crystal	symmetry	theory	computed band gap, with any spin-orbit shift, less the depth of the self-trapped hole's level [eV]
SnMgRb$_{2}$O$_{4}$	No. 82	derived from HSE06, and from the study of self-trapping (r²SCAN, with the carrier's self-interaction removed), with any spin-orbit correction	2.51